Calculated properties

orthorhombic Nb2TiHf2C2N3 (space group Imm2) by r²SCAN => volume of the unit cell 222.3 Å³, number of atoms in the cell 20, volume per atom 11.11 Å³
tetragonal BaNaTeF (space group P4/nmm) by PBEsol => volume of the unit cell 214.8 Å³, number of formula units Z 2